At the r2SCAN+rVV10 level, Ge1 Te3 W1 (space group Pnma) shows a conventional cell volume of 543.6 Å³ and a number of atoms in the cell of 20. According to r2SCAN, Cl3 K1 (space group Pnnm) has a volume of the unit cell (Z = 2) of 239.5 Å³. According to MACE-MPA-0 (machine-learned potential), Ba3 Hf1 O9 Zr2 (space group P3̄m1) has a unit cell volume of 228.5 Å³ and a number of formula units Z of 1. At the PBEsol level, Fe1 Pt1 Ru1 V1 (space group Pmmm) (remark: doubtful) shows a volume of the unit cell of 51.56 Å³ and a number of formula units Z of 1. According to r2SCAN, Co1 Nb2 P1 (space group P2₁/m) has a conventional cell volume (Z = 2) of 115.5 Å³. At the LDA level, SiS2-type BeBr₂ shows a unit cell volume (12 atoms) of 292.5 Å³. According to MACE-MPA-0 (machine-learned potential), Mg1 O2 Zn1 (space group P4/mmm) has a conventional cell volume of 43.69 Å³ and a number of atoms in the cell of 4. At the r2SCAN+rVV10 level, Mo1 S2 Te2 W1 (space group P6̄m2) shows a conventional cell volume of 129.5 Å³ and a number of formula units Z of 1.